Calculated properties

Mg2SnGeO6 in R3, #146 | PET-OMAD-S (machine-learned potential) | volume of the conventional unit cell (hexagonal axes) 316.1 Å³ | number of atoms in the cell 30
RbLaS2 in P-3m1, #164 | r2SCAN meta-GGA | volume of the conventional unit cell (4 atoms) 125.1 Å³
W2SSe3 in P-3m1, #164 | PBE+D3(BJ) | volume of the conventional unit cell 230.6 Å³ | number of formula units Z 2 | volume per atom 19.21 Å³
GaBP2 in P-4m2, #115 | DFT-LDA | volume of the conventional unit cell (Z = 1) 61.44 Å³
BiOCl in Pnma, #62 | r2SCAN+rVV10 | volume of the conventional unit cell 232.4 Å³ | number of atoms in the cell 12
cubic perovskite CaMnO3 | DFT (PBEsol) (remark: not the ground state) | volume of the conventional unit cell 51.40 Å³ | number of formula units Z 1
GeSi2O6 in C222, #21 | DFT (PBEsol) | volume of the conventional unit cell (Z = 2) 263.8 Å³
Ir3Pt in P-6m2, #187 | r2SCAN meta-GGA | volume of the conventional unit cell 58.18 Å³ | number of atoms in the cell 4
TaNbC2 in P-6m2, #187 | DFT (PBEsol) | volume of the conventional unit cell 43.83 Å³ | number of atoms in the cell 4
K3Ag(CN)3 in P-1, #2 | r2SCAN meta-GGA | volume of the conventional unit cell (20 atoms) 536.2 Å³ | volume per atom 26.81 Å³
Sr5Nb4O15 in P-3c1 | r2SCAN meta-GGA | volume of the conventional unit cell (Z = 2) 639.4 Å³
SnTe2 in R-3m, #166 | DFT-LDA | volume of the conventional unit cell (hexagonal axes) 546.9 Å³ | number of atoms in the cell 18
La2Se3 in Pnma | HSE06 hybrid DFT | volume of the conventional unit cell 562.6 Å³ | number of atoms in the cell 20
Pd3Cu2AuIn6 in R-3, #148 | HSE06 hybrid DFT | volume of the conventional unit cell (hexagonal axes) 737.3 Å³ | number of formula units Z 3
CsBF4 in Pnma, #62 | r2SCAN+rVV10 | volume of the conventional unit cell 405.4 Å³ | number of formula units Z 4 | volume per atom 16.89 Å³
B2 NiGa | AM05 | volume of the conventional unit cell (Z = 1) 23.66 Å³
La2NiO3F2 in C2/c, #15 | r2SCAN+U | volume of the conventional unit cell 430.1 Å³ | number of atoms in the cell 32
Cs2ZnBr4 in Pnma, #62 | r2SCAN+rVV10 | volume of the conventional unit cell 1029 Å³ | number of formula units Z 4
Zn2Mn3O8 in Pmn21 | r2SCAN+U | volume of the conventional unit cell 263.9 Å³ | number of atoms in the cell 26 | volume per atom 10.15 Å³
Sr2TiIrS6 in I4/m | DFT (PBE) | volume of the conventional unit cell 418.0 Å³ | number of formula units Z 2
CaIr3 in P-3m1, #164 | r2SCAN meta-GGA | volume of the conventional unit cell 1241 Å³ | number of atoms in the cell 72
L12 HfPt3 in Pm-3m, #221 | DFT-LDA | volume of the conventional unit cell 61.76 Å³ | number of atoms in the cell 4
Dy15Mg2I16Cl31 in P1, #1 | optB86b-vdW | volume of the conventional unit cell (Z = 1) 2152 Å³ | volume per atom 33.62 Å³
CdI2-type HfS2 | DFT-LDA | volume of the conventional unit cell (3 atoms) 61.83 Å³
Ti2TaFe in P4/mmm, #123 | r2SCAN meta-GGA | volume of the conventional unit cell (Z = 1) 60.65 Å³
Ba11Hf5S23 in P-1, #2 | r2SCAN+rVV10 | volume of the conventional unit cell (78 atoms) 2146 Å³
Zr3Pd4Bi4 in P-43m, #215 | DFT (PBE) | volume of the conventional unit cell (11 atoms) 273.1 Å³
InGaZnO4 in R3m, #160 | HSE06 hybrid DFT | volume of the conventional unit cell (hexagonal axes, Z = 3) 246.0 Å³ | volume per atom 11.72 Å³
Tl4WO5 in I4, #79 | HSE06 hybrid DFT | volume of the conventional unit cell 373.4 Å³ | number of atoms in the cell 20 | volume per atom 18.67 Å³
La2Ag in P4/mmm, #123 | r2SCAN meta-GGA | volume of the conventional unit cell 185.5 Å³ | number of atoms in the cell 6
NdRe6Si2 in I4/mmm, #139 | r2SCAN meta-GGA | volume of the conventional unit cell (Z = 2) 294.3 Å³
SrIn2P2 in P6_3/mmc, #194 | r2SCAN meta-GGA | volume of the conventional unit cell 264.1 Å³ | number of atoms in the cell 10